First-principles data

trigonal Al₄In₂P₃As₃ (P3m1) by HSEsol -> unit cell volume (12 atoms) 274.8 Å³